{"formula": "monoclinic Na2U2ZrS6", "sg": "C2/m", "xc": "r2SCAN meta-GGA", "spin polarization of the current [%]": 100}
{"formula": "tetragonal Ba3Ta2N5F2", "sg": "I4/mmm", "xc": "r2SCAN meta-GGA", "spin polarization of the current [%]": -21}
{"formula": "Na4Pd3IrO8", "sg": "C2/m", "xc": "r2SCAN meta-GGA", "spin polarization of the current [%]": -100}
{"formula": "monoclinic KCeInSe3", "sg": "P21/m", "xc": "r²SCAN+rVV10", "spin polarization of the current [%]": -31}
{"formula": "MnIn2AlSe6", "sg": "C2/c", "xc": "r²SCAN+rVV10", "spin polarization of the current [%]": 100}